{"formula": "Na2W4O13", "sg": "C2/m, no. 12", "case": "free carriers (electrons)", "xc": "r²SCAN with spin–orbit coupling", "S at carrier concentration 1e+18 cm⁻³ and T = 300 K [μV K⁻¹]": -558, "S at carrier concentration 1e+19 cm⁻³ and T = 300 K [μV K⁻¹]": -360, "S at carrier concentration 1e+20 cm⁻³ and T = 300 K [μV K⁻¹]": -164, "S at carrier concentration 1e+21 cm⁻³ and T = 300 K [μV K⁻¹]": -26}
{"formula": "BiTe2", "sg": "C2/m, no. 12", "case": "p-type conduction", "xc": "HSE06 with spin–orbit coupling", "S at carrier concentration 1e+18 cm⁻³ and T = 300 K [μV K⁻¹]": 316, "S at carrier concentration 1e+19 cm⁻³ and T = 300 K [μV K⁻¹]": 181, "S at carrier concentration 1e+20 cm⁻³ and T = 300 K [μV K⁻¹]": 88, "S at carrier concentration 1e+21 cm⁻³ and T = 300 K [μV K⁻¹]": 40}
{"formula": "Ca2BiSbO6", "sg": "R3, no. 146", "case": "free carriers (electrons)", "xc": "r²SCAN with spin–orbit coupling", "S at carrier concentration 1e+18 cm⁻³ and T = 300 K [μV K⁻¹]": -574, "S at carrier concentration 1e+19 cm⁻³ and T = 300 K [μV K⁻¹]": -377, "S at carrier concentration 1e+20 cm⁻³ and T = 300 K [μV K⁻¹]": -191, "S at carrier concentration 1e+21 cm⁻³ and T = 300 K [μV K⁻¹]": -66}
{"formula": "Ba4TeSe3", "sg": "Pmmm, no. 47", "case": "free carriers (electrons)", "xc": "r²SCAN with spin–orbit coupling", "S at carrier concentration 1e+18 cm⁻³ and T = 300 K [μV K⁻¹]": -496, "S at carrier concentration 1e+19 cm⁻³ and T = 300 K [μV K⁻¹]": -301, "S at carrier concentration 1e+20 cm⁻³ and T = 300 K [μV K⁻¹]": -125, "S at carrier concentration 1e+21 cm⁻³ and T = 300 K [μV K⁻¹]": -32}